Computed values

With PBEsol+DMFT, we obtain for CsCl-type TiCo (+3% (110) biaxial strain) an electronic specific heat coefficient of 11.402 mJ/(mol K²). With PBEsol+DMFT, we obtain for CuBeSe2 (space group I-42d, tetragonal) (-1% uniaxial deformation along [110]) an electronic specific heat coefficient of 8.212 mJ/(mol K²).